Compound & Symmetry & Theory & Result \\
\hline
YSc$_{2}$O$_{3}$ & P$\bar{3}$m1 & MACE-MPA-0 (machine-learned potential) & unit-cell volume 73.50 Å³; number of atoms in the cell 6 \\
W$_{24}$Mo$_{3}$TcGeAs & P4mm & r²SCAN & unit cell volume 473.7 Å³; number of formula units Z 1; volume per atom 15.79 Å³ \\
RuCu$_{2}$Al & Fm$\bar{3}$m & r²SCAN & volume of the unit cell 202.6 Å³; number of atoms in the cell 16; volume per atom 12.66 Å³ \\
lithium metaborate (LiBO$_{2}$) & R$\bar{3}$c & r²SCAN & conventional cell volume (hexagonal axes) 650.9 Å³; number of atoms in the cell 72 \\
Ti2CoIr3 & R-3m & MS-PBEl & unit cell volume (hexagonal axes) 262.6 Å³; number of atoms in the cell 18 \\
MnCo6 & C2/m & MEAM (force field) & unit cell volume (Z = 2) 155.9 Å³ \\
O1-nickel dioxide & P$\bar{3}$m1 & SCAN+rVV10 & cell volume V 29.17 Å³; number of formula units Z 1 \\
C$_{2}$H$_{12}$MoN$_{6}$O$_{4}$ & P2$_{1}$/m & r²SCAN+rVV10 & volume of the conventional unit cell (50 atoms) 463.0 Å³ \\